Compound & Symmetry & Method & Result \\
\hline
MgCdSe2 & Pc & r2SCAN+rVV10 & unit cell volume 207.8 Å³; number of atoms in the cell 8 \\
Sc2Ge5 & Imma & DFT-r2SCAN & unit cell volume (Z = 20) 2892 Å³ \\
intermetallic MnBe$_{3}$ & Pmmn, no. 59 & DFT-r2SCAN & cell volume V 72.08 Å³; number of formula units Z 2 \\
W$_{8}$SiC$_{3}$ & R-3m, no. 166 & DFT-r2SCAN & volume of the conventional unit cell (hexagonal axes, 36 atoms) 481.4 Å³ \\